{"compound": "MnBrCl", "space_group": "Pnma", "method": "r2SCAN+U", "net magnetic moment [μB per formula unit]": 0.00}
{"compound": "Li5Ni8Al5O18", "space_group": "Pm", "method": "r2SCAN+U", "net magnetic moment [μB per formula unit]": 0.00}
{"compound": "CuP2VS6", "space_group": "P2/c", "method": "HSE06+D3(BJ)", "remark": "not the ground state", "net magnetic moment [μB per formula unit]": 2.0}
{"compound": "BeTa4Ge", "space_group": "P4/mcc", "method": "r2SCAN", "net magnetic moment [μB per formula unit]": 0.00}